- Y11ScPd2Ni2 (Pm), far pair: r2SCAN meta-GGA defect–defect interaction energy (negative if attractive) -0.105 eV